{"formula": "V4GaGe", "sg": "#123", "xc": "GGA-PBEsol", "cell volume V (Z = 1) [Å³]": 80.07}